When orthorhombic HgPb₅Bi₂ [#47] is calculated with PBEsol, quasi-harmonic to first order, the mean linear thermal expansion at 300 K by PBEsol is 28.7 10⁻⁶/K, the mean Grüneisen parameter at 300 K by PBEsol is 2.95 and the thermal pressure coefficient at 300 K by PBEsol is 4.17 MPa/K.
When tetragonal Li₄NF [#88] is calculated with PBEsol, quasi-harmonic to first order, the mean linear thermal expansion at 300 K by PBEsol is 16.2 10⁻⁶/K, the mean linear thermal expansion from 300 to 1000 K by PBEsol is 20.9 10⁻⁶/K, the mean Grüneisen parameter at 300 K by PBEsol is 0.80 and the thermal pressure coefficient at 300 K by PBEsol is 2.58 MPa/K.